First-principles data

| formula | space group | functional | volume of the conventional unit cell (hexagonal axes) [Å³] | number of atoms in the cell | volume per atom [Å³] |
|---|---|---|---|---|---|
| B2 Pb1 Sc2 Se7 | R32, no. 155 | DFT (r2SCAN) | 1231 | 36 | 34.20 |